Crystal & Symmetry & Theory & Harmonic heat capacity at 298 K by r2SCAN [J/(mol K)] \\
\hline
Th$_{3}$AsN$_{3}$ & R3m, No. 160 & r²SCAN, harmonic, at constant volume & 151.2 \\
In$_{2}$(TeO$_{3}$)$_{3}$ & P6$_{3}$/m, No. 176 & r²SCAN, harmonic, at constant volume & 273 \\
TiV$_{5}$C$_{6}$ & C2/m, No. 12 & r²SCAN, harmonic, at constant volume & 209 \\
Ca2In3Sn3 & R-3m & r²SCAN, harmonic, at constant volume & 195.2 \\